MgLu2S3 (space group P-3m1) by r2SCAN meta-GGA => conventional cell volume 113.4 Å³, number of atoms in the cell 6
BaCa4Ag5 (space group P4/mmm) by r2SCAN meta-GGA => unit cell volume 266.1 Å³, number of atoms in the cell 10, volume per atom 26.61 Å³